DFT results

Ta$_{3}$MoMn$_{8}$ (P3m1) by DFT (r2SCAN) → formation energy per atom -0.05 eV/atom
(0001) Ta$_{3}$Mn$_{7}$FeAl surface (P3m1) by DFT (r2SCAN) → γ$_{surf}$ 1.85 J m⁻²